Computed values

According to PET-OMat-S (machine-learned potential), CoNiSn$_4$ (R$\bar{3}$m) has a volume of the conventional unit cell (hexagonal axes, 18 atoms) of 362.6 Å³ and a volume per atom of 20.15 Å³.
At the r2SCAN level, Pt$_2$Te (Pnma) shows a volume of the conventional unit cell (Z = 8) of 482.2 Å³.
According to PET-OMat-S+D3(BJ) (machine-learned potential), Ca$_3$HgZn$_2$Te$_6$ (P3m1) has a volume of the conventional unit cell of 433.3 Å³ and a number of formula units Z of 1.
At the MACE-MPA-0 (machine-learned potential) level, Rb4AlIn5 (I4mm) shows a volume of the conventional unit cell of 771.2 Å³ and a number of formula units Z of 2.
At the PET-OMat-S+D3(BJ) (machine-learned potential) level, MgVO$_3$ (Cmcm) shows a volume of the conventional unit cell of 284.9 Å³ and a number of atoms in the cell of 20.
According to r2SCAN, CsCaP (P$\bar{6}$2m) has a volume of the conventional unit cell of 298.6 Å³ and a number of atoms in the cell of 9.
According to r²SCAN+rVV10, epsilon-indium(II) selenide (P$\bar{6}$m2) has a volume of the conventional unit cell (Z = 4) of 236.3 Å³.
According to r2SCAN, SrCa2F6 (I4/mmm) has a volume of the conventional unit cell of 257.4 Å³ and a number of formula units Z of 2.
At the GFN1-xTB (tight binding) level, GeSi2 (P-3m1) shows a volume of the conventional unit cell of 272.4 Å³, a number of formula units Z of 4 and a volume per atom of 22.70 Å³.
At the PET-OMat-S (machine-learned potential) level, Rh$_5$NiAl$_6$ (Immm) shows a volume of the conventional unit cell of 319.6 Å³ and a number of formula units Z of 2.
According to r2SCAN, CsPbBiS$_3$ (P3m1) has a volume of the conventional unit cell (6 atoms) of 178.0 Å³ and a volume per atom of 29.66 Å³.
According to EAM (force field), Co$_2$Cu$_2$Ni (P1) has a volume of the conventional unit cell of 56.64 Å³, a number of atoms in the cell of 5 and a volume per atom of 11.33 Å³.
According to r²SCAN+U, Mn$_2$TiRuO$_6$ (P1) has a volume of the conventional unit cell of 109.2 Å³, a number of atoms in the cell of 10 and a volume per atom of 10.92 Å³.
According to r2SCAN, NdZnGa$_3$ (I$\bar{4}$m2) has a volume of the conventional unit cell of 191.2 Å³ and a number of formula units Z of 2.
According to PBEsol, MgZnO$_2$ (R3m) has a volume of the conventional unit cell (hexagonal axes) of 142.3 Å³ and a number of formula units Z of 3.
At the PBE level, LaCo$_9$P$_4$ (I4/mcm) shows a volume of the conventional unit cell of 676.5 Å³ and a number of formula units Z of 4.
According to r²SCAN+rVV10, ordered IrAl$_{0.5}$Ga$_{0.5}$ (P4/mmm) has a volume of the conventional unit cell (4 atoms) of 54.30 Å³.
According to r2SCAN, Na$_2$CuAs (Cmcm) has a volume of the conventional unit cell of 332.8 Å³ and a number of atoms in the cell of 16.
According to SCAN, W$_2$RuAg (P4/mmm) has a volume of the conventional unit cell of 60.14 Å³, a number of atoms in the cell of 4 and a volume per atom of 15.04 Å³.
According to PET-OMat-S (machine-learned potential), FeNi$_4$ (Immm) has a volume of the conventional unit cell (Z = 2) of 109.5 Å³.
According to vdW-DF-cx, MgZrPdZn (F-43m) has a volume of the conventional unit cell of 272.8 Å³, a number of formula units Z of 4 and a volume per atom of 17.05 Å³.
At the r²SCAN+D4 level, ordered MgS$_{0.8}$Se$_{0.2}$ (R3m) shows a volume of the conventional unit cell (hexagonal axes) of 694.5 Å³, a number of atoms in the cell of 30 and a volume per atom of 23.15 Å³.
According to r²SCAN+U, monoclinic zinc tungsten oxide has a volume of the conventional unit cell of 131.5 Å³, a number of atoms in the cell of 12 and a volume per atom of 10.96 Å³.
According to HSE06, Cd$_3$Hg$_2$SeTe$_4$ (Imm2) has a volume of the conventional unit cell of 681.3 Å³ and a number of formula units Z of 2.
According to MACE-MPA-0 (machine-learned potential), Hf$_3$CN$_2$ (Immm) has a volume of the conventional unit cell (12 atoms) of 142.2 Å³.
At the r2SCAN level, V$_2$IrSi (Ama2) shows a volume of the conventional unit cell of 208.5 Å³ and a number of formula units Z of 4.
According to BEEF-vdW, Hf$_2$ZrTe$_4$SSe (Cm) has a volume of the conventional unit cell of 553.8 Å³ and a number of formula units Z of 2.
At the PBE+D3(BJ) level, Sn$_2$ZrS$_6$ (P$\bar{3}$m1) shows a volume of the conventional unit cell of 200.3 Å³, a number of atoms in the cell of 9 and a volume per atom of 22.25 Å³.
According to r2SCAN, Sc$_3$RhIr$_2$Sn$_3$ (P$\bar{6}$2m) has a volume of the conventional unit cell (9 atoms) of 167.8 Å³.
According to HSE06, TiMoC$_2$ (R3m) has a volume of the conventional unit cell (hexagonal axes, 12 atoms) of 120.8 Å³ and a volume per atom of 10.06 Å³.
According to r²SCAN+rVV10, Zn$_2$(Se$_2$O$_4$)(SeO$_3$) (P1) has a volume of the conventional unit cell of 184.2 Å³, a number of atoms in the cell of 12 and a volume per atom of 15.35 Å³.
At the LDA level, Ti$_2$ZrS$_3$Se$_3$ (P3m1) shows a volume of the conventional unit cell (9 atoms) of 177.3 Å³.